Computed values

orthorhombic CuLaZr(001) surface in Cmcm, 12.3 Å film / r2SCAN+D3(BJ) / surface energy: 1.5 J/m²